Calculated properties

Li$_{2}$MnFeO$_{4}$ (I-4m2, no. 119); MACE-MPA-0 (machine-learned potential); volume of the unit cell: 153.2 Å³; number of formula units Z: 2
Li$_{2}$UO$_{4}$ (Pbam, no. 55); DFT (r2SCAN); unit-cell volume (14 atoms): 163.2 Å³
rock-salt TiN; DFT-PBE; unit cell volume: 76.88 Å³; number of formula units Z: 4
cubic perovskite RbHgF$_{3}$ (Pm-3m, no. 221); DFT-PBE; unit cell volume: 98.60 Å³; number of formula units Z: 1
CsTl$_{2}$NbS$_{4}$ (I-42m, no. 121); PET-OMAD-S (machine-learned potential); unit-cell volume (Z = 2): 480.9 Å³
MgZn$_{2}$O$_{3}$ (P3m1, no. 156); rigid-ion Morse (force field); volume of the unit cell: 70.82 Å³; number of formula units Z: 1; volume per atom: 11.80 Å³
PbBeO$_{2}$ (C222$_{1}$, no. 20); DFT (r2SCAN); unit cell volume: 227.0 Å³; number of formula units Z: 4; volume per atom: 14.19 Å³
ScBr3 (R-3); r2SCAN+rVV10; conventional cell volume (hexagonal axes): 718.1 Å³; number of atoms in the cell: 24